Simulation summary

| formula | space group | theory | result |
|---|---|---|---|
| tetragonal PdMg2Si2 | P4/mbm | hybrid DFT (HSE06) | volume of the unit cell (10 atoms) 167.3 Å³ |
| rhombohedral TiCu4S4 | R3m | DFT (PBE) | volume of the unit cell (hexagonal axes, 27 atoms) 497.6 Å³ |
| tetragonal Sn2Fe2OsRuZr2 | P-42m | hybrid DFT (HSE06) | volume of the unit cell (16 atoms) 252.6 Å³ |
| Ca4Ti3O10 | Pbca | hybrid DFT (HSE06) | volume of the unit cell 790.2 Å³; number of formula units Z 4 |
| monoclinic Ba3SeO6 | C2/m | DFT (r2SCAN) | volume of the unit cell 316.8 Å³; number of formula units Z 2 |
| rhombohedral Cd5MgTe6 | R3 | OFR2 | volume of the unit cell (hexagonal axes) 1226 Å³; number of formula units Z 3 |
| Li3Er2ScSe6 | C2/m | DFT (r2SCAN) | volume of the unit cell 527.5 Å³; number of atoms in the cell 24 |
| orthorhombic CoLa | Cmcm | DFT (r2SCAN) | volume of the unit cell (Z = 4) 201.3 Å³ |